At the optB86b-vdW level, AlSiCN (P3m1) shows a unit cell volume of 42.08 Å³ and a number of atoms in the cell of 4.